Computed values

With r2SCAN+U, we obtain for Ni2Fe3Cr(PO4)6 (#146) an electron mass m* in the basal (ab) plane of 30 m₀ and an effective electron mass in the c direction of 12 m₀.
Calculations on Rb2CaZrSe4 (#10) with r2SCAN+rVV10 yield an electron effective mass along [010] of 0.28 m₀, a [101]-direction electron mass of 1.2 m₀ and an electron effective mass at 7° from [10−1] of 6.3 m₀.